First-principles data

DFT-PBEsol run on Cu2 Mn1 S4 Sn1 [Fmm2] finished: magnetic moment per formula unit = 0.00 μB
DFT-r2SCAN run on Ca1 Co5 Ge3 [Cmcm] finished: magnetic moment per formula unit = 5.83 μB
r2SCAN+U run on Li4 Mo3 O8 [C2] finished: magnetic moment per formula unit = 0.00 μB
DFT (LDA) run on Co2 Ge1 Mg2 [P4/mbm] (remark: doubtful) finished: magnetic moment per formula unit = 0.00 μB
DFT-HSE06 run on B1 Fe1 Y1 [P4/nmm] finished: magnetic moment per formula unit = 1.70 μB
DFT-r2SCAN run on K3RhO3 [P-1] finished: magnetic moment per formula unit = 0.00 μB
DFT-r2SCAN run on Li3 O6 Sb1 Zn2 [C2/m] finished: magnetic moment per formula unit = 0.00 μB
r2SCAN+rVV10 run on AlO(OH)·H₂O [P1] finished: magnetic moment per formula unit = 0.00 μB
DFT-PBE run on Ga1 Ge2 V9 [Pmmm] (remark: other calculations of this phase find no net moment) finished: magnetic moment per formula unit = 1.8 μB
DFT-r2SCAN run on antiperovskite Mn₃SnN [Pm3̄m] (remark: the magnetic order is undecided) finished: magnetic moment per formula unit = 3.61 μB
r2SCAN+SOC run on Heusler Co₂FeSn finished: magnetic moment per formula unit = 6.00 μB
r2SCAN+rVV10 run on Sb1 Se4 Y1 [Cm] finished: magnetic moment per formula unit = 0.00 μB
DFT-r2SCAN run on O4 Pt1 Ti1 [I4₁md] finished: magnetic moment per formula unit = 0.00 μB
DFT-r2SCAN run on H4 Lu3 Mg1 [P4/mmm] finished: magnetic moment per formula unit = 0.00 μB
DFT (LDA) run on Ni3 O6 Se1 [R3] (remark: not the ground state) finished: magnetic moment per formula unit = 5.90 μB
HISS run on Cu3Au-type Ni₃In (remark: doubtful: the run may have ended in a false, metastable or unconverged electronic or spin state) finished: magnetic moment per formula unit = 1.35 μB
DFT-r2SCAN run on Ga2 La6 Y1 [C2/m] finished: magnetic moment per formula unit = 0.00 μB
DFT-r2SCAN run on O12 S3 Tc1 V1 [R3] finished: magnetic moment per formula unit = 0.00 μB
DFT-PBEsol run on Co1 S1 [P4/nmm] (remark: the magnetic order is undecided) finished: magnetic moment per formula unit = 0.00 μB
r2SCAN+rVV10 run on O2 S1 Sc2 [P6₃/mmc] finished: magnetic moment per formula unit = 0.00 μB
DFT-r2SCAN run on Ir2 Mo3 O12 [R3̄c] finished: magnetic moment per formula unit = 0.00 μB
r2SCAN+rVV10 run on CsPrZnS3 [Cmcm] (remark: 4f moments left out) finished: magnetic moment per formula unit = 0.00 μB
N12 run on CoNiCu2 [P3m1] (remark: another spin order may be lower) finished: magnetic moment per formula unit = 1.95 μB
r2SCAN+rVV10 run on In4 Se5 [Cmcm] finished: magnetic moment per formula unit = 0.00 μB